DFT results

r2SCAN+U run on Na4NiTeO6 in P-1 finished: rms displacement along one axis at 0 K (Na) = 0.063 Å, rms displacement along one axis at 0 K (Ni) = 0.039 Å, rms displacement along one axis at 0 K (Te) = 0.029 Å, rms displacement along one axis at 0 K (O) = 0.054 Å
r2SCAN+rVV10 run on Cs3ZnBr5 in I4/mcm finished: rms displacement along one axis at 0 K (Cs) = 0.052 Å, rms displacement along one axis at 0 K (Zn) = 0.052 Å, rms displacement along one axis at 0 K (Br) = 0.058 Å
r2SCAN+rVV10 run on alpha-BeI2 in Ibam finished: rms displacement along one axis at 0 K (Be) = 0.077 Å, rms displacement along one axis at 0 K (I) = 0.049 Å
r2SCAN+U run on LiMnF4 in P21/c finished: rms displacement along one axis at 0 K (Li) = 0.094 Å, rms displacement along one axis at 0 K (Mn) = 0.041 Å, rms displacement along one axis at 0 K (F) = 0.064 Å
r2SCAN meta-GGA run on Sc2GeO5 in C2/c finished: rms displacement along one axis at 0 K (Sc) = 0.040 Å, rms displacement along one axis at 0 K (Ge) = 0.034 Å, rms displacement along one axis at 0 K (O) = 0.055 Å
r2SCAN+rVV10 run on CaSO4·2H2O in C2/c finished: rms displacement along one axis at 0 K (Ca) = 0.050 Å, rms displacement along one axis at 0 K (H) = 0.147 Å, rms displacement along one axis at 0 K (S) = 0.044 Å, rms displacement along one axis at 0 K (O) = 0.069 Å
r2SCAN meta-GGA run on SrCaAg2P2 in P-3m1 finished: rms displacement along one axis at 0 K (Sr) = 0.044 Å, rms displacement along one axis at 0 K (Ca) = 0.054 Å, rms displacement along one axis at 0 K (Ag) = 0.044 Å, rms displacement along one axis at 0 K (P) = 0.055 Å
r2SCAN+U run on Cd2Mn3O8 in C2/m finished: rms displacement along one axis at 0 K (Cd) = 0.036 Å, rms displacement along one axis at 0 K (Mn) = 0.035 Å, rms displacement along one axis at 0 K (O) = 0.052 Å
r2SCAN+U run on Y4MgV3O12 in P-1 finished: rms displacement along one axis at 0 K (Y) = 0.036 Å, rms displacement along one axis at 0 K (Mg) = 0.047 Å, rms displacement along one axis at 0 K (V) = 0.036 Å, rms displacement along one axis at 0 K (O) = 0.054 Å
r2SCAN+U run on Li4FeSbO6 in C2 finished: rms displacement along one axis at 0 K (Li) = 0.093 Å, rms displacement along one axis at 0 K (Fe) = 0.039 Å, rms displacement along one axis at 0 K (Sb) = 0.030 Å, rms displacement along one axis at 0 K (O) = 0.054 Å
r2SCAN meta-GGA run on ZrMnP in Pnma finished: rms displacement along one axis at 0 K (Zr) = 0.033 Å, rms displacement along one axis at 0 K (Mn) = 0.039 Å, rms displacement along one axis at 0 K (P) = 0.043 Å
r2SCAN meta-GGA run on tetragonal zircon BiVO4 finished: rms displacement along one axis at 0 K (Bi) = 0.035 Å, rms displacement along one axis at 0 K (V) = 0.039 Å, rms displacement along one axis at 0 K (O) = 0.066 Å